Simulation summary

Ba8SrB6N12 (space group Pm-3m, cubic) / r²SCAN / field gradient Vzz (Ba) -8.85 ×10²¹ V/m² / field gradient's asymmetry (Ba) 0.00 / quadrupole coupling size (Ba) 50.5 MHz / highest NQR line (Ba) 25.2 MHz / field gradient Vzz (Sr) 0.00 ×10²¹ V/m²
Na3Np3ZrS8 (sodium neptunium zirconium sulfide) (space group R-3m, rhombohedral) / r²SCAN / field gradient Vzz (Na) -0.181 ×10²¹ V/m² / field gradient's asymmetry (Na) 0.49 / quadrupole coupling size (Na) 0.455 MHz / highest NQR line (Na) 0.236 MHz / field gradient Vzz (Zr) 0.59 ×10²¹ V/m² / field gradient's asymmetry (Zr) 0.00